Computed values

monoclinic Li₂MnCl₅ (space group Cm, #8) was studied in r2SCAN+U, where its electron occupation of the 3d subshell per manganese atom equals 5.1, its band center ε_3d − E_VBM of occupied Mn states equals -3.30 eV, its electron occupation of the 3p subshell per chlorine atom equals 5.6 and its band center ε_3p − E_VBM of occupied Cl states equals -1.61 eV.
monoclinic Ag₅Al₂F₁₂ (space group C2/m, #12) was studied in r2SCAN (remark: without LO-TO splitting), where its highest phonon wavenumber at q = 0 (without LO–TO splitting) equals 703 cm^-1.
Within HSE06, rhombohedral VPbO₂ (space group R3̄m, #166) (spins up-up-down-down) is found to have a mean density of states in a window of roughly ±0.4 eV centred on E_F of 0.270 states/eV per atom and a largest local spin magnetic moment μ_spin of 1.506 Bohr magnetons.
Within r2SCAN+U, monoclinic TlCr(SO₄)₂ (space group C2/m, #12) is found to have a calculated E_gap with SO coupling of 2.92 eV.